Formula	Space group	Theory	Remark	Result
Nb	-	LDA	-	volume of the unit cell 34.15 Å³; number of atoms in the cell 2; volume per atom 17.08 Å³
rhombohedral Y$_{15}$AgTi$_{15}$MoO$_{56}$	R$\bar{3}$m	r²SCAN	-	volume of the unit cell (hexagonal axes, Z = 3) 3110 Å³
Mg2PtAl	P63/mmc	r2SCAN-L	-	unit-cell volume (Z = 2) 140.9 Å³
monoclinic CsRb$_2$LaF$_6$	C2/m	r²SCAN	-	conventional cell volume (20 atoms) 484.8 Å³; volume per atom 24.24 Å³
Sc2Pd5Bi3	P4/mmm	r2SCAN+rVV10	-	unit cell volume 221.0 Å³; number of formula units Z 1
hexagonal WP	P6$_3$mc	rev-vdW-DF2	-	cell volume V (Z = 2) 65.30 Å³
orthorhombic Re$_2$Si	Pnma	r²SCAN	-	volume of the conventional unit cell 165.1 Å³; number of formula units Z 4
RbK4AgSb2	R-3m, #166	PBEsol+D4+SOC	-	conventional cell volume (hexagonal axes) 863.0 Å³; number of atoms in the cell 24
CaZnF4	I41/amd	LDA	-	conventional cell volume 269.9 Å³; number of atoms in the cell 24
tetragonal Pb$_2$TiSnO$_6$	P4/mmm	SevenNet-l3i5+D3(BJ) (machine-learned potential)	-	volume of the conventional unit cell (Z = 1) 130.4 Å³
LiNbO3-type LiTaO$_3$	-	MACE-MPA-0 (machine-learned potential)	-	volume of the conventional unit cell (hexagonal axes) 326.0 Å³; number of formula units Z 6
monoclinic In$_3$Al$_2$N$_3$As$_2$	Cm	AM05	-	volume of the conventional unit cell (20 atoms) 354.8 Å³
hexagonal CsCdCO$_3$H	P$\bar{6}$m2	SevenNet-0+D3(BJ) (machine-learned potential)	doubtful: it relaxed to a cell whose proportions differ from the given one's by over 8%	unit cell volume (Z = 1) 115.1 Å³
LaAg4Zn2	I4/mmm	HSE	-	cell volume (14 atoms) 273.9 Å³
MgPb4Se5	C2/m	HSE	-	cell volume 553.6 Å³; number of atoms in the cell 20
cubic Ru$_3$Sn$_7$	Im$\bar{3}$m	r2SCAN+rVV10	-	cell volume (Z = 4) 820.4 Å³; volume per atom 20.51 Å³